First-principles data

At the HSE06 + SOC level, holes in barium calcium germanide BaCaGe [Pnma, orthorhombic] shows a Seebeck coefficient S at T = 900 K and doping concentration 1e+18 cm⁻³ of -170 μV/K, a Seebeck coefficient S at T = 900 K and doping concentration 1e+19 cm⁻³ of 375 μV/K, a Seebeck coefficient S at T = 900 K and doping concentration 1e+20 cm⁻³ of 338 μV/K and a Seebeck coefficient S at T = 900 K and doping concentration 1e+21 cm⁻³ of 159 μV/K.
According to r²SCAN+rVV10, Zr2InN(10-10)/CuInS2(101) has a minimum atom–atom distance between film and substrate of 2.54 angstrom and an interface dipole potential step ΔV of -1.42 eV.
According to r²SCAN+D4, the intermetallic SrAg3Ga2 (110) surface [C2/m, monoclinic] (8.2 Å thick film) has a density of states within about 0.2 eV of the Fermi energy of 0.516 states/eV per atom.
According to r2SCAN meta-GGA, the copper tantalum sulfide Cu2Ta3S6 [Cmc21, orthorhombic] has a partial DOS of Cu 3d states at E_F per eV and Cu atom of 0.13, a partial DOS of Ta 5d states at E_F per eV and Ta atom of 0.63 and a partial DOS of S 3p states at E_F per eV and S atom of 0.087.
According to r2SCAN meta-GGA, the barium titanium ruthenium oxide Ba4TiRu3O12 [R-3m, rhombohedral] has a magnetic moment per atom of 0.0 μB per atom.
According to r²SCAN+rVV10, Fe3 Si1 Te2 [P63/mmc, hexagonal] has a magnetic moment per atom of 1.1 μB per atom.
According to r2SCAN meta-GGA, the potassium yttrium hafnium sulfide K3Y2HfS6 [C2/m, monoclinic] has a formation energy per atom of -2.0 eV atom⁻¹.
According to DFT (PBEsol), the indium aluminum antimonide InAl3Sb4 [R3m, rhombohedral] (cell parameters taken from GaAl3Sb4) has a lowest zone-center optical phonon frequency (negative if imaginary) of 28.56 cm^-1.
At the HSE06 hybrid DFT level, Mg6LaHf [P4/mmm] (remark: doubtful: it includes the strain energy of another functional's geometry) shows a formation energy per atom of 0.0 eV atom⁻¹.
According to r2SCAN meta-GGA, intermetallic ScMg3Ag2 [P63/mmc, hexagonal] has an unscreened Drude plasma frequency ħω_p of 4.40 eV, a smallest principal value of unscreened ħω_p of 4.29 eV, a lowest plasmon energy of 10.21 eV, a plasmonic quality factor −ε_1/ε_2 at 633 nm of 0.35, a percentage of solar radiation absorbed by an opaque slab of 33 % and a visible light transmittance of a 10 nm film of 30 %.
At the r2SCAN meta-GGA level, Ba2LuRuO6 [Fm-3m] shows a shear modulus of 92.3 GPa, a Young's modulus E of 231 GPa, a Poisson ratio of 0.25, a D_calc of 7.56 g/cm^3, a bulk modulus (K) of 154 GPa and a universal anisotropy factor A_U of 0.18.
According to r²SCAN+rVV10 with HSE06 band edges, the point defect F_Se in Ag2 Cd1 S1 Se3 Sn1 [Cm, monoclinic] (4b site (0.12, 0.24, 0.74), under growth conditions most favorable to the defect) (remark: further charges may be stable) has a formation energy at the VBM for charge state +1 of 0.69 eV and a formation energy at the VBM for charge state -1 of 2.21 eV.